Simulation summary

Cr3Si in Fm-3m, with the lattice vectors of Co3Si by PBEsol+DMFT → electronic heat capacity coefficient 12.672 mJ/(mol K²)
IrRh2Zn in I4/mmm, (100) surface plane, 3.8 Å thick film by PBEsol+DMFT → electronic heat capacity coefficient 16.480 mJ/(mol K²)